Calculated properties

Formula  Symmetry  System  Functional  Result
Ca₃GaN  Pm3̄m  neutral N vacancy defect (Vac_N), 35-atom cell  HSE06  electronic density of states near the Fermi level (within about 0.4 eV) 0.530 states/eV per atom
RbBaUBr6  P-31c  -  r2SCAN+U  E_above_hull 54 meV/atom; crystallographic density Dx 3.94 g/cm^3
V₂W₅  -  (001)-oriented film, about 14 Å thick ({310} on the underlying cubic axes), with Ta for the outermost W  HSE06  theoretical energy gap 0.00 eV
Ca₃MgRh₈  R3m  -  r2SCAN  N_3d(EF) of Ca in states/(eV·Ca atom) 0.12; N_4d(EF) of Rh in states/(eV·Rh atom) 1.45